We ran r2SCAN on BaCdC2O6 [R-3, #148] and found that its formation energy is -1.95 eV atom⁻¹.
When MnCrO4 [P-1] is calculated with r2SCAN+U, the formation energy is -1.94 eV atom⁻¹.